Calculations on CrRuTa<sub>2</sub> (space group Fm-3m, No. 225) with PBEsol yield a volume of the unit cell of 238.4 Å³ and a number of formula units Z of 4.